Simulation summary

Q: What does r²SCAN with HSE06 band edges give for a Mg monovacancy (VMg) in MgCdSi2As4 (I-4) (in the growth limit that most favours this defect) (remark: further charges may be stable)?
A: The formation energy (charge -1, Fermi level at VBM) is 2.43 eV and the formation energy (charge -2, Fermi level at VBM) is 3.13 eV.

Task: estimate the r2SCAN meta-GGA result for MnNiAu (Imm2).
Answer: EFG tensor eigenvalue V_zz for Mn 1.49 ×10²¹ V/m², Mn-site field-gradient asymmetry parameter 0.12, magnitude of C_Q(Mn) 11.9 MHz, position of the highest-frequency peak in the manganese NQR spectrum 3.55 MHz, EFG tensor eigenvalue V_zz for Ni 3.16 ×10²¹ V/m² and Ni-site field-gradient asymmetry parameter 0.38

Task: estimate the r2SCAN meta-GGA result for ZrRuRhAl (F-43m).
Answer: reflection dip wavelength λ_dip 520 nm and R at the reflectance dip 38 %

Q: What does r²SCAN+U give for CuRu3O12 (R3c)?
A: The mean atomic volume is 18.6 Å³/atom.

Task: estimate the r2SCAN meta-GGA result for Hf3Zr2Pt3 (P63/mcm).
Answer: plasma frequency 2.55 eV, RMS Fermi velocity 2.72 ×10⁵ m/s, λ × ρ_0 24.2 ×10⁻¹⁶ Ω m², lowest plasma frequency ω_p 1.61 eV, maximum plasma frequency 3.78 eV and ρλ along the most favorable axis 12.7 ×10⁻¹⁶ Ω m²

Q: What does HSE06 hybrid DFT give for a (001)-cut slab of BaRhIn2 (around 8 Å in thickness)?
A: The near-Fermi-level density of states (DOS, window half-width ≈ 0.2 eV) is 0.370 states/eV per atom.

Q: What does r²SCAN+rVV10 give for germanium-silicon-arsenic-selenium glass (21 at.% Ge, 18 at.% Si, 27 at.% As and 34 at.% Se) (remark: a learned potential made the glass; its conductivities tend to be high)?
A: The 300 K min. thermal conductivity (Cahill-Pohl) is 0.40 W m⁻¹ K⁻¹, the Cahill-Pohl minimum thermal conductivity at high temperature is 0.41 W m⁻¹ K⁻¹, the longitudinal sound velocity is 3.06 km s⁻¹ and the transverse speed of sound is 1.73 km s⁻¹.

Task: estimate the r2SCAN meta-GGA result for Ce3Ga (Pm-3m).
Answer: reflectivity at 450 nm 61 %, reflectivity at 550 nm 67 %, reflectivity at 633 nm 66 % and reflectivity at 650 nm 66 %

Q: What does r²SCAN+rVV10 with HSE06 band edges give for the F self-interstitial (F_i) in Ca2BiF (P21/c) (in the growth limit that most favours this defect) (remark: further charges may be stable)?
A: The formation energy (charge +1, Fermi level at VBM) is 0.99 eV and the formation energy (charge -1, Fermi level at VBM) is 1.75 eV.

Q: What does HSE06 hybrid DFT give for H incorporated on the O site (HO) in TiO2 glass (remark: this method failed its lab check; a learned potential made the glass; the carrier often lies away from the defect)?
A: The σ of ε(0/-1) − E_VBM over sites is 0.17 eV and the σ of ε(+1/-1) − E_VBM over sites is 0.09 eV.

Task: estimate the r2SCAN meta-GGA result for TlNpVO6 (C2).
Answer: m_e* 6.10 m₀

Q: What does r²SCAN+U give for MnTaNbO6 (P42nm)?
A: The calculated smallest valence-to-conduction band separation at the same k-point is 1.90 eV and the calculated band gap including spin-orbit coupling is 1.89 eV.